DFT results

Hf6RhAs2 (P-62m); r2SCAN; permittivity at 633 nm (ε1): -2.1; permittivity at 633 nm (ε2): 26
HgCd2S3 (Cc), Cu_Cd; the study of a defect (r2SCAN+rVV10, against HSE06's band edges, with one trapped carrier's self-interaction removed); defect's formation energy in mid-gap, under the growth that favours it: 0.44 eV
LiVCoGe (F-43m), double counting: fixed, bands: pbesol, kelvin: 600; PBEsol+DMFT at 600 K with a fixed double counting; magnetic ions' share of the states at the poorer edge of the gap by DMFT, taken as 0 if there is no gap or a wide band sets it: 0.00 %
Gd(NO3)(OH)2 (P2_1); B3LYP; calculated least direct gap: 5.96 eV
ZrTi2ZnC (P4/mmm); r2SCAN; bulk modulus: 149 GPa
C12H16B2Mg (P21/c); r2SCAN+rVV10; electrons per atom (filled shells, B 2p): 2.2; band centre from the valence band top (filled shells, B 2p): -3.90 eV; electrons per atom (filled shells, C 2p): 3.3; band centre from the valence band top (filled shells, C 2p): -4.37 eV; electrons per atom (filled shells, H 1s): 0.7; band centre from the valence band top (filled shells, H 1s): -5.29 eV
wolframite InNbO4, vanadium substituting for niobium; r2SCAN with HSE06 band edges; emission width at 300 K (hole capture at charge -1): 0.62 eV
BaRuSb2 (Cmcm); r2SCAN+rVV10; energy of formation: -0.6 eV per atom
Mg2MnSe3 (Imm2); r2SCAN+rVV10; volume: 26 Å³ per atom
Zr3Mn2Al (P4/mmm); r2SCAN; unscreened plasma energy of free electrons: 2.60 eV; least unscreened plasma energy over polarisations: 2.01 eV; lowest plasmon: 15.59 eV; plasmonic quality −ε1/ε2 at 633 nm: 0.21; sunlight absorbed by an opaque piece: 40 %; daylight through a 10 nm film: 22 %
C14H14F2N2OZn (P-1); r2SCAN+D3(BJ)-ATM; mean electron mass: 3.04 electron masses
Mg2Al4ZrSiN8 (P1); r2SCANh; net moment: 0.0 μB per atom
cubic YN (100)/orthorhombic perovskite NdScO3 (101); r2SCAN+rVV10; work of separation: 1.45 J/m²; shortest distance across: 2.23 Å; interface dipole: 0.294 eV
C13H13ClN4O (P-1); r2SCAN+rVV10 shifted to the HSE06 gap; refractive index at long wavelengths: 1.83; electronic permittivity: 3.35; refractive index at 589 nm: 1.90; birefringence at long wavelengths: 0.391; birefringence at 589 nm: 0.472; Abbe number: 16
LiZn2GaAl (I-4m2); HSE06; calculated band gap: 0.0 eV
CoCmO3 (R-3c); r2SCAN+U; net moment: 0.00 μB per formula unit
ordered IrSn0.5Ge0.5 (Pmmn); r2SCAN; interband ε2 (3 eV): 9.7; interband ε2 (5 eV): 12
L12 TaCo3 (Pm-3m), Mg substituting for Ta, 1 in 8; PET-OMAD-S (machine-learned potential); substitution energy: 2.2 eV
Cs2K2OCl2 (I4/mmm); r2SCAN + spin-orbit coupling; r2SCAN gap with the coupling: 1.74 eV
Ag2CdGeTe3Se (Cm); PBEsol (remark: without LO-TO splitting); top optical phonon: 235 cm⁻¹
Ca4Cu2Zn3 (C2/m); r2SCAN; reflectance (450 nm): 62 %; reflectance (550 nm): 66 %; reflectance (633 nm): 75 %; reflectance (650 nm): 75 %
Ga3Al5N7P (P3m1); PBEsol; density of states within about 0.4 eV of the Fermi level: 0.066 states/eV per atom
BaBS3 (P1); r2SCAN and r2SCAN+rVV10; electronic permittivity: 4.43; ionic permittivity: 4.36; refractive index: 2.11; birefringence: 0.349; reflectance below the gap: 0.127; electronic polarisability: 16.0 Å³ per formula unit
Mg4RhIn3 (P4/mmm); r2SCAN; interband ε2 (3 eV): 9.6; interband ε2 (5 eV): 2.7
SnCO3 (Pnma); r2SCAN; nearest neighbours (C–O): 1.24 Å; nearest neighbours (Sn–O): 2.33 Å
Yb2PtGe6 (Amm2); r2SCAN; resistivity times mean free path along worst axis: 47.1 ×10⁻¹⁶ Ω m²
Nb3W5 (Im-3m); PBEsol (remark: without LO-TO splitting); top optical phonon: 265 cm⁻¹
BaYBr4 (C2/c); r2SCAN+rVV10; width of hyperbolic range: 1.49 eV; mean interband ε2 from 800 to 2500 nm: 1.8
TiAl5 (Cmmm); r2SCAN; plasma frequency: 5.01 eV; rms Fermi velocity: 4.85 ×10⁵ m/s; resistivity times mean free path: 10.4 ×10⁻¹⁶ Ω m²; lowest plasma frequency: 4.23 eV; highest plasma frequency: 5.76 eV; resistivity times mean free path along best axis: 8.22 ×10⁻¹⁶ Ω m²
K5AuAs2 (P6_3/mmc); r2SCAN+rVV10; density: 3.36 g/cm³; energy above competing phases: -15 meV/atom; cohesive energy: 2.37 eV/atom
La3Ni2B2N3 (110) surface (I4/mmm), ISPIN = 1; r2SCAN; work function: 2.5 eV
Y2CuSn (P2_1/m); r2SCAN; sizes of spin moments (with spin-orbit coupling, Y): 0.16 μB; net spin moment (with spin-orbit coupling): 0.85 μB per formula unit